Cd4HfSnO8 in P2/m / DFT (PBEsol) / unit-cell volume (14 atoms) 179.0 Å³
rhombohedral Bi in R-3m / DFT (PBEsol) / unit-cell volume (hexagonal axes) 206.5 Å³ / number of atoms in the cell 6
wurtzite GaP / DFT (PBE) / unit-cell volume 83.36 Å³ / number of atoms in the cell 4
tetragonal AgIrCo2 in P4/mmm, #123 / MS2 / unit-cell volume 53.66 Å³ / number of formula units Z 1
tetragonal KNaPo in P4/nmm, #129 / vdW-DF-cx / unit-cell volume 224.3 Å³ / number of atoms in the cell 6
orthorhombic Mg3Ga2Si2 in Immm, #71 / DFT (r2SCAN) / unit-cell volume (Z = 2) 270.6 Å³ / volume per atom 19.33 Å³
triclinic NiPtIr12 in P-1, #2 / PET-OMat-S (machine-learned potential) / unit-cell volume 201.1 Å³ / number of formula units Z 1
orthorhombic Fr2NaGaCl3F3 in Fmm2, #42 / optB88-vdW / unit-cell volume 958.5 Å³ / number of formula units Z 4 / volume per atom 23.96 Å³
orthorhombic Re6CoB2 in Pbcn, #60 / DFT (r2SCAN) / unit-cell volume (36 atoms) 433.8 Å³ / volume per atom 12.05 Å³
MgS in P63mc / DFT (PBE) / unit-cell volume (16 atoms) 368.8 Å³ / volume per atom 23.05 Å³
Ag2In2SeTe3 in C2 / DFT (PBEsol) / unit-cell volume 504.1 Å³ / number of formula units Z 2
hexagonal LaCl3 / r²SCAN+D3(BJ)-ATM / unit-cell volume 212.2 Å³ / number of formula units Z 2 / volume per atom 26.52 Å³
double perovskite Ba2MnWO6 / DFT (r2SCAN) / unit-cell volume (Z = 4) 552.4 Å³
InAlAsSb in P2221 / LC-ωPBE+SOC / unit-cell volume 218.1 Å³ / number of atoms in the cell 8
orthorhombic ZrGe in Cmcm, #63 / DFT (r2SCAN) / unit-cell volume (Z = 4) 150.1 Å³ / volume per atom 18.76 Å³
LaYO2 in R-3m / DFT (LDA) / unit-cell volume (hexagonal axes, 12 atoms) 240.1 Å³